Crystal; Symmetry; Theory; Convex hull distance ΔE_hull [meV per atom]; E_coh per atom [eV/atom]; N(EF) [per eV per atom]; Bare Sommerfeld coefficient [mJ/(mol K²)]; Crystal density [g/cm³]
CuPdZn4; C2/m, monoclinic; r2SCAN meta-GGA; 44; 2.56; 0.25; 3.60; 8.87